compound	symmetry	functional	result
Cs2Al4O7	C2/m	r2SCAN meta-GGA	cell volume (Z = 2) 413.4 Å³; volume per atom 15.90 Å³
Ti3C2N	P-3m1	DFT (PBEsol)	unit-cell volume 58.16 Å³; number of atoms in the cell 6
trigonal Zr3Ir2	P-3m1	r2SCAN meta-GGA	unit cell volume 102.4 Å³; number of formula units Z 1
tetragonal SnO	I41/a	r2SCAN meta-GGA	cell volume (32 atoms) 651.2 Å³; volume per atom 20.35 Å³